First-principles data

Q: What does r²SCAN give for CsTl2TaS4 in I-42m?
A: The cell volume V is 510.4 Å³ and the number of formula units Z is 2.

Q: What does PBE+U give for Ca3CrFeO6 in R-3c?
A: The unit cell volume (hexagonal axes, 66 atoms) is 794.6 Å³.